- Sc5SeS4 (R-3m): r2SCAN electron-phonon coupling strength 0.84, share of the total EPC constant due to the three lowest-frequency phonon branches 33 %, SC transition temperature (Tc) 7.9 K, T_c (anisotropic) 8.3 K, T_c^McMillan 8.2 K, Allen–Dynes T_c 8.5 K
- B4Ti3 (Immm): r2SCAN electron-phonon coupling strength 0.22, share of the total EPC constant due to the three lowest-frequency phonon branches 27 %, SC transition temperature (Tc) 0.00 K, T_c (anisotropic) 0.00 K, electronic specific heat coefficient γ including electron-phonon enhancement 6.0 mJ/(K² mol of formula units), total density of states at E_F (spin up + spin down) 0.30 per eV per atom
- Ni2SiSr (Pmmn): r2SCAN electron-phonon coupling strength 0.16, share of the total EPC constant due to the three lowest-frequency phonon branches 14 %, SC transition temperature (Tc) 0.00 K, T_c (anisotropic) 0.00 K, electronic specific heat coefficient γ including electron-phonon enhancement 3.7 mJ/(K² mol of formula units), total density of states at E_F (spin up + spin down) 0.33 per eV per atom
- α-zirconium (P63/mmc): r2SCAN electron-phonon coupling strength 0.54, share of the total EPC constant due to the three lowest-frequency phonon branches 64 %, SC transition temperature (Tc) 1.4 K, T_c (anisotropic) 1.5 K, T_c^McMillan 1.6 K, Allen–Dynes T_c 1.6 K [measured: electron–phonon coupling constant 0.41 (hcp), superconducting temperature 0.55 K (hexagonal, zero magnetic field)]
- CoSi3Tb (I4mm): r2SCAN electron-phonon coupling strength 0.34, share of the total EPC constant due to the three lowest-frequency phonon branches 18 %, superconducting critical temperature T_c in the absence of 4f moments 0.11 K, T_c (anisotropic gap, no 4f moments) 0.14 K, McMillan T_c neglecting 4f magnetic moments 0.13 K, Allen-Dynes superconducting critical temperature in the absence of 4f moments 0.13 K
- Co2MnSn (Fm-3m): PBEsol minority-spin electron-phonon coupling constant λ 0.016, transport EPC parameter in the minority spin channel 0.016
- hP12-tungsten diboride (P63/mmc): PBEsol + SOC electron-phonon coupling strength 0.36, share of the total EPC constant due to the three lowest-frequency phonon branches 24 %, SC transition temperature (Tc) 0.22 K, T_c (anisotropic) 0.32 K, T_c^McMillan 0.26 K, Allen–Dynes T_c 0.27 K